Q: What does r2SCAN+U give for nickel sulphate in Cmcm, #63 (at 600 K)?
A: The median free path (heat carriers) is 11 nm, the median speed (heat carriers) is 3.5 km/s and the median lifetime (heat carriers) is 3.1 ps.

Task: estimate the HSE06 result for Cu₃Sc₃SiSe₈ in P4̄, #81.
Answer: lowest optical phonon at the zone centre (negative if imaginary) 39.97 cm⁻¹

Task: estimate the PET-OMat-S+D3(BJ) (machine-learned potential) result for Zr2SnSe6 in P-31m.
Answer: bulk modulus 37 GPa

Task: estimate the r2SCAN result for Mn₄Se₂S₃ in C2/m, #12.
Answer: volume 19 Å³ per atom

Q: What does r2SCAN give for YPdAs in Pnma, #62 (at 600 K)?
A: The median free path (heat carriers) is 12 nm, the median speed (heat carriers) is 2.3 km/s and the median lifetime (heat carriers) is 4.7 ps.

Task: estimate the r2SCAN result for MgSn₂ in Fddd, #70.
Answer: mean Bader basin volume (Mg) 8.0 Å³ and mean Bader basin volume (Sn) 33.3 Å³

Q: What does r2SCAN give for LuAg4 in I4/m?
A: The plasma frequency is 4.94 eV, the rms Fermi velocity is 7.32 ×10⁵ m/s, the resistivity times mean free path is 16.0 ×10⁻¹⁶ Ω m², the lowest plasma frequency is 4.89 eV, the highest plasma frequency is 5.03 eV and the resistivity times mean free path along best axis is 14.7 ×10⁻¹⁶ Ω m².

Task: estimate the r2SCAN result for Cu₂GaAsSe₄(100) surface in I4̄2m, #121 (5.7 Å film).
Answer: surface electron affinity 5.7 eV

Task: estimate the r2SCAN result for Ce(TeO₃)₂ in P2₁/c, #14.
Answer: elastic constant (C11) 113 GPa, elastic constant (C12) 31.4 GPa, elastic constant (C13) 24.1 GPa, elastic constant (C22) 102 GPa, elastic constant (C23) 27.3 GPa and elastic constant (C33) 56.9 GPa

Q: What does r2SCAN give for MnTiN in P4/nmm, #129?
A: The net moment is 0.0 μB per atom.

Task: estimate the r2SCAN result for Ti₃NiSi₃ in C2/m, #12.
Answer: bulk modulus 165 GPa

Task: estimate the r2SCAN result for HfRhAuZn in I4̄m2, #119.
Answer: reflectance (450 nm) 47 %, reflectance (550 nm) 56 %, reflectance (633 nm) 55 % and reflectance (650 nm) 55 %

Q: What does r2SCAN give for HfZrTi₂P₂ in I4mm, #107?
A: The elastic constant (C11) is 250 GPa, the elastic constant (C12) is 139 GPa, the elastic constant (C13) is 92.6 GPa, the elastic constant (C33) is 313 GPa, the elastic constant (C44) is 93.2 GPa and the elastic constant (C66) is 142 GPa.

Task: estimate the r2SCAN result for MgB in R-3m.
Answer: width of hyperbolic range 0.78 eV and mean interband ε2 from 800 to 2500 nm 31

Task: estimate the PBEsol result for Ba₂SnPbO₆ in C2/m, #12 (-2% uniaxial strain along [100]).
Answer: lowest optical phonon at the zone centre (negative if imaginary) 50.26 cm⁻¹

Q: What does r2SCAN with spin–orbit coupling give for electrons in SrTa4O11 in P6322?
A: The Seebeck coefficient at 600 K (doping 1e+18 per cm³) is -706 μV/K, the Seebeck coefficient at 600 K (doping 1e+19 per cm³) is -508 μV/K, the Seebeck coefficient at 600 K (doping 1e+20 per cm³) is -312 μV/K and the Seebeck coefficient at 600 K (doping 1e+21 per cm³) is -128 μV/K.

Task: estimate the r2SCAN+rVV10 result for the ML BiOCl/ZrTe₂ interface.
Answer: unrelaxed work of separation 0.207 J/m², spacing 3.419 Å, work function of the contact 5.032 eV and change of vacuum level on adding the sheet -0.023 eV

Task: estimate the PET-MAD-S 1.6 (machine-learned potential) result for IrCu₃Al₃ in R3m, #160.
Answer: shear modulus (Hill average) 66.19 GPa, Young's modulus (Hill average) 169.8 GPa, elastic constant C11 213.4 GPa, elastic constant C12 80.19 GPa, elastic constant C13 82.57 GPa and elastic constant C33 258.9 GPa

Task: estimate the HSE06 with spin–orbit coupling result for holes in the valence band of elpasolite caesium silver antimony chloride.
Answer: Seebeck coefficient at 900 K (doping 1e+18 per cm³) 656 μV/K, Seebeck coefficient at 900 K (doping 1e+19 per cm³) 458 μV/K, Seebeck coefficient at 900 K (doping 1e+20 per cm³) 263 μV/K and Seebeck coefficient at 900 K (doping 1e+21 per cm³) 80 μV/K

Task: estimate the r2SCAN with spin–orbit coupling result for PtIn₁₀S₁₀ in Pbam, #55.
Answer: r2SCAN gap with the coupling 0.15 eV

As measured, In0.5Al0.5N (alloy, wurtzite, P63mc) has an optical gap of 2.56 eV (film, sputtered on sapphire, degenerate n-type 10^20-10^21 cm-3, Burstein-Moss shifted).
Task: estimate the DD-PBE0 result for ordered In₀.₅Al₀.₅N in P3m1, #156 (-0.5% biaxial strain in the (11-20) plane).
Answer: calculated band gap 2.1 eV

Experimentally, InGaZnO4 (amorphous) has a density of 5.9 g/cm³ (film, X-ray reflectivity).
Task: estimate the HSE06 result for indium gallium zinc oxide in R3m, #160 (+1.5% biaxial strain in the (10-10) plane).
Answer: lattice constant c 26.24 Å, density 6.264 g/cm³, mean distance to the nearest neighbour 1.996 Å, shortest distance from O to its first shell of neighbours 1.907 Å, longest distance from O to its first shell of neighbours 2.208 Å and strain normal to the (10-10) plane -1.506 %

Q: What does revTPSS give for Mg₄PdTl in I422, #97?
A: The density of states within about 0.2 eV of the Fermi level is 0.359 states/eV per atom.

Task: estimate the r2SCAN+rVV10 result for LiRhCdSn in R3̄m, #166.
Answer: energy of formation -0.4 eV per atom